Calculated properties

lukkulaisvaaraite (Ag<sub>2</sub>Pd<sub>14</sub>Te<sub>9</sub>) / r2SCAN meta-GGA (remark: metallic, and in good metals electrons carry most of the heat) / B/G: 2.98 / longitudinal wave speed c<sub>L</sub>: 3.93 km s⁻¹ / transverse speed of sound: 1.89 km s⁻¹ / average sound velocity: 2.13 km s⁻¹ / θ<sub>Debye</sub>: 235 K / minimum lattice contribution to the thermal conductivity: 0.59 W/m·K
BaPdPt in Imma / r2SCAN meta-GGA (remark: metallic, and in good metals electrons carry most of the heat) / B/G: 2.89 / longitudinal wave speed c<sub>L</sub>: 3.55 km s⁻¹ / transverse speed of sound: 1.73 km s⁻¹ / average sound velocity: 1.94 km s⁻¹ / θ<sub>Debye</sub>: 208 K / minimum lattice contribution to the thermal conductivity: 0.51 W/m·K
Sc<sub>3</sub>HfZr in C2/m, #12 / r2SCAN meta-GGA (remark: metallic, and in good metals electrons carry most of the heat) / B/G: 1.87 / longitudinal wave speed c<sub>L</sub>: 4.56 km s⁻¹ / transverse speed of sound: 2.55 km s⁻¹ / average sound velocity: 2.83 km s⁻¹ / θ<sub>Debye</sub>: 293 K / minimum lattice contribution to the thermal conductivity: 0.65 W/m·K
TiTa<sub>2</sub>Mn<sub>3</sub> in P4/mmm, #123 / r2SCAN meta-GGA (remark: metallic, and in good metals electrons carry most of the heat) / B/G: 2.25 / longitudinal wave speed c<sub>L</sub>: 5.52 km s⁻¹ / transverse speed of sound: 2.92 km s⁻¹ / average sound velocity: 3.26 km s⁻¹ / θ<sub>Debye</sub>: 405 K / minimum lattice contribution to the thermal conductivity: 1.1 W/m·K
ScCoRhSi<sub>2</sub> in I-4m2, #119 / r2SCAN meta-GGA (remark: metallic, and in good metals electrons carry most of the heat) / B/G: 1.87 / longitudinal wave speed c<sub>L</sub>: 6.99 km s⁻¹ / transverse speed of sound: 3.90 km s⁻¹ / average sound velocity: 4.35 km s⁻¹ / θ<sub>Debye</sub>: 531 K / minimum lattice contribution to the thermal conductivity: 1.4 W/m·K
HoZrSb in I4/mmm, #139 / r2SCAN+rVV10 (remark: metallic, and in good metals electrons carry most of the heat) / B/G: 1.91 / longitudinal wave speed c<sub>L</sub>: 4.16 km s⁻¹ / transverse speed of sound: 2.31 km s⁻¹ / average sound velocity: 2.57 km s⁻¹ / θ<sub>Debye</sub>: 263 K / minimum lattice contribution to the thermal conductivity: 0.58 W/m·K
Sr<sub>2</sub>RhPd<sub>3</sub>Sn<sub>4</sub> in P-4m2, #115 / r2SCAN meta-GGA (remark: metallic, and in good metals electrons carry most of the heat) / B/G: 3.84 / longitudinal wave speed c<sub>L</sub>: 3.78 km s⁻¹ / transverse speed of sound: 1.66 km s⁻¹ / average sound velocity: 1.88 km s⁻¹ / θ<sub>Debye</sub>: 197 K / minimum lattice contribution to the thermal conductivity: 0.49 W/m·K
SnV<sub>3</sub>O<sub>8</sub> in Cm, #8 / r2SCAN+U / B/G: 2.79 / longitudinal wave speed c<sub>L</sub>: 7.31 km s⁻¹ / transverse speed of sound: 3.60 km s⁻¹ / average sound velocity: 4.04 km s⁻¹ / θ<sub>Debye</sub>: 523 K / minimum lattice contribution to the thermal conductivity: 1.5 W/m·K
CsCu<sub>2</sub>Sc<sub>3</sub>Te<sub>6</sub> in C2/m, #12 / r2SCAN+rVV10 / B/G: 1.60 / longitudinal wave speed c<sub>L</sub>: 3.58 km s⁻¹ / transverse speed of sound: 2.09 km s⁻¹ / average sound velocity: 2.32 km s⁻¹ / θ<sub>Debye</sub>: 225 K / minimum lattice contribution to the thermal conductivity: 0.46 W/m·K
ordered Hf<sub>2</sub>In<sub>0.5</sub>Ga<sub>0.5</sub>P in P-6m2, #187 / r2SCAN meta-GGA (remark: metallic, and in good metals electrons carry most of the heat) / B/G: 1.83 / longitudinal wave speed c<sub>L</sub>: 4.54 km s⁻¹ / transverse speed of sound: 2.55 km s⁻¹ / average sound velocity: 2.84 km s⁻¹ / θ<sub>Debye</sub>: 313 K / minimum lattice contribution to the thermal conductivity: 0.73 W/m·K
Ba5GeSi2 in I4/mcm / r2SCAN meta-GGA (remark: metallic, and in good metals electrons carry most of the heat) / B/G: 1.68 / longitudinal wave speed c<sub>L</sub>: 3.22 km s⁻¹ / transverse speed of sound: 1.86 km s⁻¹ / average sound velocity: 2.06 km s⁻¹ / θ<sub>Debye</sub>: 183 K / minimum lattice contribution to the thermal conductivity: 0.34 W/m·K
Mn<sub>2</sub>TaSe<sub>6</sub> in C2/m, #12 / r2SCAN+rVV10 (remark: metallic, and in good metals electrons carry most of the heat) / B/G: 1.63 / longitudinal wave speed c<sub>L</sub>: 3.18 km s⁻¹ / transverse speed of sound: 1.84 km s⁻¹ / average sound velocity: 2.05 km s⁻¹ / θ<sub>Debye</sub>: 218 K / minimum lattice contribution to the thermal conductivity: 0.49 W/m·K